Simulation summary

1. LaBN (Cmcm): anisotropic Eliashberg theory in PBEsol superconducting temperature by anisotropic Eliashberg theory 5.9 K
2. Nb4Hg (I4/mmm): anisotropic Eliashberg theory in PBEsol superconducting temperature by anisotropic Eliashberg theory 8.2 K
3. SrGaGe (P3m1): anisotropic Eliashberg theory in PBEsol superconducting temperature by anisotropic Eliashberg theory 7.7 K
4. Sr2Hg (I4/mmm): anisotropic Eliashberg theory in PBEsol superconducting temperature by anisotropic Eliashberg theory 0.0 K
5. LiGa2Ge2 (P3m1): anisotropic Eliashberg theory in PBEsol superconducting temperature by anisotropic Eliashberg theory 1.0 K
6. Lu2AuN2 (I4/mmm): anisotropic Eliashberg theory in PBEsol superconducting temperature by anisotropic Eliashberg theory 0.0 K